Calculations on Bi₂BaS₄ (space group No. 63) with HSE06 yield a theoretical direct gap Eg^dir of 1.46 eV, a theoretical electronic band gap Eg with SOC included of 0.72 eV and a theoretical lowest direct energy gap with spin–orbit effects of 0.72 eV.
With r2SCAN, we obtain for CuLuAs₂ (space group No. 129) an elastic tensor component C11 of 180 GPa, an elastic tensor component C12 of 74.2 GPa, an elastic tensor component C13 of 61.7 GPa, an elastic tensor component C33 of 145 GPa, an elastic tensor component C44 of 42.3 GPa and an elastic tensor component C66 of 57.2 GPa.
With MACE-MPA-0 (machine-learned potential), we obtain for AlMn₆Ge (space group No. 187) (remark: not the ground state) an enthalpy of formation of -0.11 eV/atom.
With an optimally tuned hybrid (PBE-based, with a spin-orbit correction), we obtain for NaInC₂O₆ (space group No. 148) a theoretical optimally tuned hybrid-functional separation between the lowest direct gap and the fundamental gap of 0.88 eV.
Calculations on ZnAgBaGe₂ (space group No. 119) with r2SCAN yield a ρλ along the worst axis of 20.5 ×10⁻¹⁶ Ω m².
Calculations on Y₃La₃Si₄ (space group No. 38) with r2SCAN yield a d ln μ/d ln V of the magnetic moment μ of 3.63 and a bulk modulus of 62.4 GPa.
With r2SCAN+rVV10, we obtain for LiBaLaBr6 (space group P-31c) a formation energy relative to the convex hull of 90 meV atom⁻¹, a crystal binding energy relative to isolated atoms of 4.06 eV/atom and a volumetric mass density of 3.99 g/cm^3.
With PBEsol, we obtain for VNbZrN₃ (space group No. 44) a mean atomic volume of 10.3 A^3/atom.
Calculations on Rh₂IrV₃ (space group No. 12) with rVV10 yield a theoretical E_gap of 0.00 eV.
With HSE06, we obtain for a cadmium self-interstitial (Cdᵢ) in Cd₂HgS₃ (space group No. 36) (remark: further charges may be stable) a (2+/0) CTL above the VBM of 1.46 eV and a (2+/0) CTL below the CBM of 0.16 eV.
Calculations on Cu₂Ni₄La₃ (space group No. 12) with r2SCAN (remark: metallic, and in good metals electrons carry most of the heat) yield a Pugh's ratio B/G of 3.82, a vl of 3.89 km/s, a transverse speed of sound of 1.71 km/s, a mean sound speed of 1.93 km/s, a θD of 217 K and a glass limit of κ_lat of 0.58 W m-1 K-1.
Calculations on Sc₂Ba₃O₆ (space group No. 139) with r2SCAN yield a formation energy relative to the convex hull of 0.0 meV atom⁻¹, a crystal binding energy relative to isolated atoms of 6.16 eV/atom and a volumetric mass density of 5.38 g/cm^3.
With r2SCAN, we obtain for PdRh₃La₂Sb₄ (space group No. 115) a Fermi-level DOS including spin-orbit effects of 0.58 per eV per atom.
With r2SCAN+rVV10, we obtain for the BaAg₅(0001)/B(101̄1) interface a closest atomic contact across the interface of 2.28 Å.
With HSE06, we obtain for ordered Ba₀.₅Sr₀.₅ZnSi₀.₅Sn₀.₅(112̄0) (space group No. 156) (8.9 Å thick film) (remark: doubtful: this k-mesh is coarse for a metal) a surface electron affinity χ of 2.86 eV.
With r2SCAN with spin–orbit coupling, we obtain for CB electrons in TaLaSr₂O₆ (space group No. 14) a Seebeck coefficient at 900 K and a carrier concentration of 1e+18 cm⁻³ of -722 μV K⁻¹, a Seebeck coefficient at 900 K and a carrier concentration of 1e+19 cm⁻³ of -525 μV K⁻¹, a Seebeck coefficient at 900 K and a carrier concentration of 1e+20 cm⁻³ of -333 μV K⁻¹ and a Seebeck coefficient at 900 K and a carrier concentration of 1e+21 cm⁻³ of -168 μV K⁻¹.
Calculations on CdGaAlS4 (space group I-4) with AFQMC on cohesion (with the RPA's size correction) yield an auxiliary-field QMC cohesive energy E_coh of 3.851 eV/atom and a ratio of the correlation contribution to the total cohesive energy of 37 %.
With r2SCAN, we obtain for AgNbLa₂ (space group No. 51) a mean atomic volume of 27.9 A^3/atom.
Calculations on NiCo₃Sc₄ (space group No. 123) with r2SCAN yield a compression modulus of 102 GPa.
Calculations on AcSnH (space group Cmcm) with r2SCAN yield an enthalpy of formation of -0.80 eV/atom.
With r2SCAN, we obtain for BiGa₃Au₄La₂ (space group No. 115) a La 5d PDOS at EF (states/eV/La atom) of 0.79, a La 4f PDOS at EF (states/eV/La atom) of 0.11, an Au 5d PDOS at EF (states/eV/Au atom) of 0.11, a Ga 4s PDOS at EF (states/eV/Ga atom) of 0.068, a Ga 4p PDOS at EF (states/eV/Ga atom) of 0.47 and a Bi 6s PDOS at EF (states/eV/Bi atom) of 0.056.
With PBEsol, we obtain for TaW2Mo (space group Pm) an electron-phonon resistivity at 300 K of 4.1 μΩ-cm.
With r2SCAN, we obtain for Ga₃ZnAg (space group No. 63) a ρλ along the worst axis of 19.6 ×10⁻¹⁶ Ω m².
Calculations on MnV₁₂Ge₃ (space group No. 47) with r2SCAN yield a D(EF) of 0.82 per eV per atom.
Calculations on GaY₃S₆ (space group No. 36) with r2SCAN (remark: signs depend on the cell's orientation) yield a piezoelectric strain coefficient d15 of 2.2 pC/N, a piezoelectric strain coefficient d24 of -1.1 pC/N, a piezoelectric strain coefficient d31 of -0.5 pC/N, a piezoelectric strain coefficient d32 of -2.0 pC/N and a piezoelectric strain coefficient d33 of 1.4 pC/N.
Calculations on C17H10BrNO3 (space group P-1) with HSE06 yield a theoretical direct gap Eg^dir of 3.15 eV and a theoretical electronic band gap Eg with SOC included of 3.09 eV.
With r2SCAN, we obtain for Sn₄Pd₃IrCa₂ (space group No. 115) a CIE 1976 lightness of 82, a CIELAB red-green coordinate a* of 2, a colour coordinate b* of 14 and a chroma (C*ab) of 14.
With SevenNet-0 (machine-learned potential), we obtain for KRbTe (space group No. 129) a min. optical phonon freq. at Γ (imag. as negative) of 39.55 cm^-1.
Calculations on interstitial S in MgS (space group F-43m) with DD-RSH-CAM yield a (3+/2+) CTL above the VBM of 0.24 eV, a (3+/2+) CTL below the CBM of 5.36 eV, a (2+/0) CTL above the VBM of 1.56 eV, a (2+/0) CTL below the CBM of 4.04 eV, a (0/2−) CTL above the VBM of 4.61 eV and a (0/2−) CTL below the CBM of 0.99 eV.
With HSE06, we obtain for interstitial hydrogen (Hᵢ) in CsSCN (space group No. 62) a (+/0) CTL above the VBM of 2.81 eV, a (+/0) CTL below the CBM of 2.64 eV, a (0/−) CTL above the VBM of 2.89 eV and a (0/−) CTL below the CBM of 2.56 eV.
With r2SCAN+rVV10, we obtain for Pd₃Ta₄S₁₆ (space group No. 12) a Bader partial charge averaged over Pd sites of 0.48 e, a Bader partial charge averaged over Ta sites of 2.13 e and a Bader partial charge averaged over S sites of -0.62 e.
Calculations on IrRu₂Nb₃ (space group No. 65) with r2SCAN yield a mean atomic volume of 15.8 A^3/atom.